First-principles data

- SnCa15C16N32 (R3m): a learned potential, harmonic, at constant volume, on a structure that the potential relaxed and DFT didn't harmonic heat capacity at 298 K by a learned potential 1082 J/(mol K)
- 3R-CaGe2: a learned potential, harmonic, at constant volume, without any electrons' part, on a structure that the potential relaxed and DFT didn't harmonic heat capacity at 298 K by a learned potential 70.5 J/(mol K)
- CuGe2As3 (Cc): a learned potential, harmonic, at constant volume, without any electrons' part, on a structure that the potential relaxed and DFT didn't harmonic heat capacity at 298 K by a learned potential 139.2 J/(mol K)
- Sn12Ti3TeO32 (Fmmm), element: Te: a learned potential, harmonic, at constant volume, without any electrons' part, on a structure that the potential relaxed and DFT didn't harmonic heat capacity at 298 K by a learned potential 883 J/(mol K)